formula & symmetry & case & functional & occupied surface-state energy referenced to the valence band top [eV] & scalar surface stress ½ Tr f (positive if tensile) [N/m] \\
\hline
Ba$_3$P$_{14}$(010) surface & P2$_1$/c, No. 14 & top layer half a layer of Ba, then P & r2SCAN & 0.15 & -0.1 \\